At the r²SCAN level, FeAl3O6 (Pc) shows a net magnetic moment of 0.00 μB/formula unit. At the revPBE level, Ag2MnS4Sn (I-42m, No. 121) (remark: other calculations of this phase find no net moment) shows a net magnetic moment of 4.96 μB/formula unit. At the r²SCAN level, RhAl2 (Fd-3m) shows a net magnetic moment of 0.00 μB/formula unit. According to r²SCAN, Ge4MoNb (P4/mmm, No. 123) has a net magnetic moment of 0.00 μB/formula unit. At the r2SCAN+U+rVV10 level, Cl6CrPbRb (P312, No. 149) shows a net magnetic moment of 0.00 μB/formula unit. According to r2SCAN+rVV10, NaRbSe3V (C2/c, No. 15) (remark: the magnetic order is undecided) has a net magnetic moment of 1.00 μB/formula unit. According to r²SCAN, Nb2O6Ti (P4_2/mnm, No. 136) has a net magnetic moment of 0.00 μB/formula unit. According to r2SCAN+U, RbV3(SO4)2(OH)6 (R-3m) (remark: the magnetic order is undecided) has a net magnetic moment of 6.00 μB/formula unit. At the r2SCAN50 level, NiO2Rb2 (I4/mmm, No. 139) (remark: other calculations of this phase find no net moment) shows a net magnetic moment of 2.0 μB/formula unit. According to r2SCAN+rVV10, Na3Y2PuTe6 (C2/m) has a net magnetic moment of 0.00 μB/formula unit. At the optPBE-vdW level, Y2V2O7 (Fd-3m) shows a net magnetic moment of 2.00 μB/formula unit. At the r2SCAN+rVV10 level, Ba3GaN3 (P2_1/c, No. 14) shows a net magnetic moment of 0.00 μB/formula unit. At the GGA-PBE level, MgIn2S4 (Imma) shows a net magnetic moment of 0.00 μB/formula unit. According to r2SCAN+U, MgMn2O4 (I4_1/amd, No. 141) has a net magnetic moment of 0.00 μB/formula unit. At the r2SCAN+rVV10 level, Heusler AlCo2Zr shows a net magnetic moment of 0.00 μB/formula unit. According to r²SCAN, Al2Cu2S3Te (C2, No. 5) has a net magnetic moment of 0.00 μB/formula unit. According to r2SCAN+SOC, FeHfMnRh (F-43m, No. 216) (remark: another spin order may be lower) has a net magnetic moment of 5.42 μB/formula unit. At the r2SCAN+U level, Cu3La4MoO12 (P2_1/m, No. 11) (remark: the magnetic order is undecided) shows a net magnetic moment of 0.00 μB/formula unit. According to r2SCAN+rVV10, YCI (C2/m) has a net magnetic moment of 0.00 μB/formula unit. At the r2SCAN+rVV10 level, NbS (P-6m2, No. 187) shows a net magnetic moment of 0.00 μB/formula unit. At the r2SCAN+rVV10 level, Fe4ScTi (F-43m, No. 216) (remark: doubtful) shows a net magnetic moment of 6.79 μB/formula unit. At the r²SCAN level, HfGeS4 (C2/m) shows a net magnetic moment of 0.00 μB/formula unit. At the r²SCAN level, LuFe12B6 (R-3m) shows a net magnetic moment of 25.81 μB/formula unit. According to r2SCAN+rVV10, K2Cu3S2Cl (R-3m) has a net magnetic moment of 0.00 μB/formula unit. At the AM05 level, Co2Fe2Mn (Fmm2, No. 42) (remark: another spin order may be lower) shows a net magnetic moment of 9.58 μB/formula unit. According to HSE, MnPbAl2 (I4/mmm) (remark: another spin order may be lower) has a net magnetic moment of 4.17 μB/formula unit. At the r²SCAN level, Br2Cl6K6Mg (Fm-3m, No. 225) shows a net magnetic moment of 0.00 μB/formula unit. According to r2SCAN+rVV10, Ag2Br6Ti (R-3, No. 148) has a net magnetic moment of 0.00 μB/formula unit. According to r²SCAN, Co2LaO5Sr (P4/mmm, No. 123) (remark: another spin order may be lower) has a net magnetic moment of 5.83 μB/formula unit. At the r2SCAN+rVV10 level, Ir2VO7 (P2/c) shows a net magnetic moment of 0.00 μB/formula unit. According to r2SCANh, Ge7N32RuSr32 (C2, No. 5) has a net magnetic moment of 0.00 μB/formula unit. According to GGA-PBEsol, B4La2Mn4Rh (Fmmm, No. 69) (remark: another spin order may be lower) has a net magnetic moment of 5.86 μB/formula unit.